DFT results

HSE06 predicts that BaLa₂GeTe₂ in #164 has a heat of formation of -1.6 eV atom⁻¹.

r2SCAN+rVV10 predicts that Sr₂CaPbS₄ in #10 has an n-type DOS effective mass of 0.64 mₑ, a CB effective density of states at 300 K of 1.3e+19 cm⁻³, a splitting between the lowest and second-lowest conduction bands of 0.02 eV, a hole mass of 0.76 mₑ, a DOS effective mass m*_DOS (holes) of 0.82 mₑ and a VB effective density of states at 300 K of 1.9e+19 cm⁻³.

r2SCAN gives Ag₅Al₇ in #38 a bare conduction-electron plasma energy Ep of 6.53 eV, a smallest principal value of unscreened ħω_p of 5.70 eV, a lowest bulk plasmon energy of 13.79 eV, a −ε1/ε2 at 633 nm of 0.98, an absorptance averaged over the solar spectrum in the opaque limit of 20 % and a daylight transmittance of a 10 nm film of 15 %.

r2SCAN gives the Ti₃Ni₃Ge₂Si (101̄0) surface in #189 (10.7 Å thin film) an average nearest-neighbor distance of 2.432 Å, an extent of the slab's atomic coordinates along the surface normal of 9.398 Å and a minimum interatomic distance of 2.321 Å.

r2SCAN gives Gd₂W₂O₉ in #60 an energy separation to the next valence band of the same spin of 0.00 eV.

HSE06 predicts that a Cu self-interstitial in monoclinic copper germanium sulfide (remark: further charges may be stable) has a (+1/-1) transition level above the valence band of 1.17 eV and a (+1/-1) transition level below the conduction band of 0.03 eV.

r2SCAN gives Se substituting for N in SrHN in Cmcm (1 in 16) a calculated widest DOS gap near the Fermi level EF of 1.614 eV and a calculated energy gap between occupied and unoccupied states of 0.000 eV.

r2SCAN+rVV10 predicts that Fr₃O₄At in #44 has a principal EFG component Vzz at the At site of -62.2 ×10²¹ V/m² and an EFG asymmetry parameter η at the At site of 0.08.

r2SCAN predicts that Ba2CuO2Cl in R-3m has a specific isochoric heat capacity cv at T = 298 K of 0.330 J/(g K).

r2SCAN predicts that Hf₂NbSn in #123 has a DOS at the Fermi level (SOC included) of 0.64 per eV per atom.

PET-OMat-S (machine-learned potential) gives Y₆Zn₃SiGe₂ in #12 a heat of formation of -0.5 eV atom⁻¹.

r2SCAN+rVV10 gives the (101) surface of Ag3CuTeS in P21 a surface energy σ of 0.4 J/m2.

HSE06 gives Ge₂Te₃ in #15 a calculated minimum direct band gap of 1.61 eV, a density of 4.72 g/cm3 and a formation energy ΔEcp relative to the most competing phases of 8 meV/atom.

r2SCAN+rVV10 gives C₄O₈N₈Cl₄ in #14 an energy above hull (E_hull) of 821 meV/atom, an E_coh per atom of 3.97 eV atom⁻¹ and a density of 2.16 g/cm3.

r2SCAN predicts that Ni₂PtAl in #123 has a principal EFG component Vzz at the Ni site of 0.92 ×10²¹ V/m², a magnitude of e²qQ/h at the Ni site of 3.59 MHz, a highest NQR transition frequency for Ni of 1.79 MHz, a principal EFG component Vzz at the Al site of 0.66 ×10²¹ V/m² and an EFG asymmetry parameter η at the Al site of 0.00.

r2SCAN gives Co₂CuGe₂ in #51 a total magnetic moment per atom of 0.2 μB/atom.

r2SCAN with spin–orbit coupling gives K2AgSb in Cmcm (remark: The undoped crystal's own electrons and holes change the coefficient by 10 μV/K or more up to 10¹⁸ per cm³ at 900 K, and the second set's often at heavier doping and lower temperature too. Those values hang on the gap, and on giving electrons and holes the same relaxation time. r2SCAN usually makes a gap too narrow. HSE06 gives these bands a gap of 1.67 eV) an intrinsic Seebeck coefficient along the a axis at 900 K of -580 uV/K, a Sb (undoped, 900 K) of -378 uV/K and an intrinsic c-axis thermopower at 900 K of -733 uV/K.

r2SCAN gives LaCu4 in I-4m2 a shear modulus G of 30.4 GPa, an elastic modulus of 82.2 GPa, a Poisson ratio (ν) of 0.35, a density of 7.88 g/cm3, a bulk modulus of 94.3 GPa and an AU of 0.10.

r2SCAN+rVV10 with HSE06 band edges gives rock-salt NiO(100) deposited on tetragonal InGaP₂(001) [zincblende (100)] a barrier height for holes going from NiO to InGaP₂ of -1.31 eV and a barrier height for electrons going from InGaP₂ to NiO of 1.54 eV.

PBEsol gives V6CO2 in P-31m a softest optical mode frequency at q = 0 (negative if unstable) of 166.7 cm-1.

PBEsol predicts that LaAg₅F₈ in #119 (remark: doubtful) has a hole effective mass (harmonic mean over directions) of 5.735 mₑ.

r2SCAN+rVV10 predicts that Y₆Sb₅Te in #12 has a minimum yttrium–antimony bond distance d_min of 3.04 Å and a minimum yttrium–tellurium bond distance d_min of 3.13 Å.

r2SCAN+rVV10 predicts that C₁₀H₈CoN₂O₆V₂ in #2 has a stiffness matrix element C11 of 44.3 GPa, a stiffness matrix element C12 of 17.8 GPa, a stiffness matrix element C13 of 34.6 GPa, a stiffness matrix element C22 of 39.9 GPa, a stiffness matrix element C23 of 12.8 GPa and a stiffness matrix element C33 of 81.7 GPa.

PBEsol gives Ru₄CoNi₃ in #44 (under an applied pressure of 10 GPa) a total magnetic moment per atom of 0.1 μB/atom.

r2SCAN+U gives Li₃WF₇ in #160 a minimum lithium–fluorine bond distance d_min of 1.81 Å and a minimum tungsten–fluorine bond distance d_min of 1.98 Å.

r2SCAN gives SrPtAl₁₁ in #12 an imaginary part of the interband dielectric function at 3 eV of 14 and an imaginary part of the interband dielectric function at 5 eV of 4.0.

HSE06 predicts that krieselite (Al₂GeO₄F₂) has a calculated band gap of 6.5 eV.

r2SCAN predicts that ScPd₂Sn₂ in #59 has a plasma energy of 3.85 eV, a Fermi velocity vF (rms) of 5.98 ×10⁵ m/s, a bulk resistivity × electron mean free path of 21.2 ×10⁻¹⁶ Ω m², a lowest plasma frequency ωp of 2.24 eV, a max. plasma freq. of 4.69 eV and a ρλ along the most favorable axis of 15.3 ×10⁻¹⁶ Ω m².

HSE06 gives SnGe3Te4 in Pmn21 a calculated minimum direct band gap of 0.74 eV, a calculated band gap with SOC of 0.63 eV and a calculated spin-orbit-corrected direct band-gap energy of 0.63 eV.

r2SCAN predicts that CaPd₆Bi₄ in #187 has a DOS at the Fermi level (SOC included) of 0.48 per eV per atom.

r2SCAN+U gives Mg₂Ni₂Ta₂O₉ in #60 an elastic modulus of 213 GPa.

r2SCAN+rVV10 with HSE06 band edges gives a Se-on-Zn antisite defect in spinel Y₂ZnSe₄ (remark: further charges may be stable) a no-phonon line energy for electron trapping by the defect in charge state +1 of 0.77 eV, a relaxation energy for electron capture in charge state +1 of 0.41 eV, an average phonon energy ⟨ħω⟩ for electron trapping at a defect of charge +1 of 20 meV, a Huang–Rhys factor (lower bound) for electron capture in the +1 charge state of 20.8, a classical barrier for electron capture by multiphonon emission at a center of charge +1 of 0.08 eV and an Eem (radiative e⁻ capture, initial charge +1) of 0.36 eV.